Computed values

Within GW (G0W0@r2SCAN), F6FeNb (space group P-1) is found to have a distance between the two spins' valence tops of 2.56 eV, a distance between the two spins' conduction bottoms of 0.59 eV, a quasiparticle weight at valence top of 0.51 and a quasiparticle weight at conduction bottom of 0.63.